- Ca<sub>2</sub>SeTe [R-3m]: DFT-PBEsol ΔH<sub>f</sub> -1.84 eV per atom